First-principles data

Task: estimate the DFT (r2SCAN) result for Mn4Co3 (R-3).
Answer: unit cell volume (hexagonal axes) 499.4 Å³ and number of formula units Z 6